Computed values

| formula | symmetry | case | method | result |
|---|---|---|---|---|
| Ba6MgPbO2 | Fm-3m | -1% biaxial strain in the (001) plane | DFT (PBEsol) | N(E) within ~0.2 eV of EF 0.967 states/eV per atom; total energy per atom referenced to zero strain 1.134 meV atom⁻¹; mean in-plane normal stress in the tension-positive convention -0.590 GPa |
| fcc palladium | - | - | hybrid DFT (HSE06) | N(E) within ~0.2 eV of EF 1.523 states/eV per atom; avg. Fermi velocity vF 3.719 10⁵ m/s |
| Ga₃YZn | I4mm, tetragonal | - | DFT (PBEsol) | N(E) within ~0.2 eV of EF 0.207 states/eV per atom; VRH shear modulus G 10.87 GPa; VRH-averaged elastic modulus E 31.23 GPa; elastic tensor component C11 89.51 GPa; elastic tensor component C12 85.50 GPa; elastic tensor component C13 61.06 GPa |
| TaCu3 | Pm-3m | - | r²SCAN+SOC | N(E) within ~0.2 eV of EF 1.320 states/eV per atom |
| HfPdZn₂ | P4/mmm, tetragonal | - | rev-vdW-DF2 | N(E) within ~0.2 eV of EF 0.582 states/eV per atom; avg. Fermi velocity vF 5.435 10⁵ m/s |
| TaSn2S2Se4 | P3m1 | - | rVV10 | N(E) within ~0.2 eV of EF 0.320 states/eV per atom; VRH shear modulus G 20.09 GPa; VRH-averaged elastic modulus E 51.11 GPa; elastic tensor component C11 109.6 GPa; elastic tensor component C12 32.69 GPa; elastic tensor component C13 15.34 GPa |
| LaCoGe3 | I4mm | - | r²SCAN-L | N(E) within ~0.2 eV of EF 0.377 states/eV per atom |
| Ba₂BiCu₃O₆ | P4/mmm, tetragonal | (101)-oriented surface, film 11.0 angstroms in thickness | DFT-LDA | N(E) within ~0.2 eV of EF 0.451 states/eV per atom |